Within DFT-PBEsol, RuNiCuAl3 in P4mm is found to have a conventional cell volume (6 atoms) of 75.89 Å³ and a volume per atom of 12.65 Å³.

Within DFT (LDA), beta-Li₃Sb is found to have a volume of the conventional unit cell of 262.8 Å³ and a number of atoms in the cell of 16.

Zn3SSeTe in P3m1 was studied in DFT-r2SCAN, where its unit cell volume equals 282.2 Å³ and its number of atoms in the cell equals 12.

Ag₂GeSSe₂ in Cmc2₁, orthorhombic was studied in DFT-HSE06, where its volume of the conventional unit cell equals 594.4 Å³, its number of atoms in the cell equals 24 and its volume per atom equals 24.77 Å³.

Within DFT-r2SCAN, VRhAs in Pnma (remark: doubtful) is found to have a cell volume V of 174.1 Å³, a number of formula units Z of 4 and a volume per atom of 14.51 Å³.

Within DFT-r2SCAN, Ca₃Ag₄Si₃ in Amm2, orthorhombic is found to have a unit cell volume of 3238 Å³ and a number of atoms in the cell of 160.

Within PET-OMat-S (machine-learned potential), YPt₂Ge₂ in I4/mmm, tetragonal is found to have a volume of the unit cell (Z = 2) of 188.6 Å³ and a volume per atom of 18.86 Å³.

Sc2SiI2 in R-3m was studied in r2SCAN+rVV10, where its unit cell volume (hexagonal axes) equals 420.3 Å³, its number of atoms in the cell equals 15 and its volume per atom equals 28.02 Å³.

Hf6ReGa2 in P-62m was studied in PET-OMat-S (machine-learned potential), where its cell volume (9 atoms) equals 180.7 Å³ and its volume per atom equals 20.08 Å³.

AlB₄Sb₃As₂ in R3m, rhombohedral was studied in DFT-PBEsol, where its unit cell volume (hexagonal axes, Z = 3) equals 530.7 Å³.

Within DFT-r2SCAN, B1 UAs is found to have a cell volume V of 208.8 Å³, a number of atoms in the cell of 8 and a volume per atom of 26.10 Å³.

Within DFT-PBE, Al₂PAs in Pm, monoclinic is found to have a volume of the unit cell (12 atoms) of 265.7 Å³ and a volume per atom of 22.14 Å³.

Within DFT-HSE06, KLiCuPO4 in P32 is found to have a cell volume of 319.0 Å³, a number of formula units Z of 3 and a volume per atom of 13.29 Å³.

Al₂Hf₅N₃ in R3̄m, rhombohedral was studied in DFT-r2SCAN, where its conventional cell volume (hexagonal axes, 30 atoms) equals 443.7 Å³ and its volume per atom equals 14.79 Å³.

Hf2BiN in P63/mmc was studied in DFT-r2SCAN, where its cell volume equals 140.6 Å³ and its number of atoms in the cell equals 8.

Within DFT-r2SCAN, BaBF5 in Amm2 is found to have a unit cell volume of 191.1 Å³ and a number of atoms in the cell of 14.

Within rVV10, LiTe₂S in Cm, monoclinic is found to have a unit cell volume of 212.9 Å³ and a number of formula units Z of 2.

TiV₅Mo₂ in I4/mmm, tetragonal was studied in MACE-MPA-0 (machine-learned potential), where its volume of the unit cell equals 229.2 Å³ and its number of formula units Z equals 2.

Within DFT-r2SCAN, Ca8Mg2Al in Imm2 is found to have a cell volume V (Z = 2) of 784.7 Å³.

Within PET-OMat-S (machine-learned potential), TiNi₂Zn in Fm3̄m, cubic is found to have a cell volume V of 201.9 Å³ and a number of formula units Z of 4.

RuMnCoSi in F4̄3m, cubic was studied in vdW-DF-cx, where its unit cell volume equals 188.8 Å³, its number of atoms in the cell equals 16 and its volume per atom equals 11.80 Å³.

Within DFT-PBE, In₂AlSb₃ in P3m1, trigonal is found to have a unit cell volume of 412.0 Å³ and a number of formula units Z of 2.

Ga₄Se₃S in P6₃mc, hexagonal was studied in r2SCAN+rVV10, where its volume of the unit cell equals 380.8 Å³ and its number of formula units Z equals 2.

Within DFT-PBEsol, HfMo₂N₃ in Immm, orthorhombic is found to have a cell volume (12 atoms) of 126.7 Å³.